First-principles data

Rb2DyAcSe4 (space group #10) | hybrid DFT (HSE06) (remark: 4f levels left out) | computed least direct gap: 2.94 eV
ZnFeInO4 (space group #10) | r²SCAN+U | computed least direct gap: 2.44 eV